Compound  Space group  System  Method  H adsorption energy (HSE06+D4) [eV]
Zr5Sn3S  P63/mcm  (11-22) surface  the study of adsorption in HSE06+D4 (starting from r2SCAN's structures)  -1.31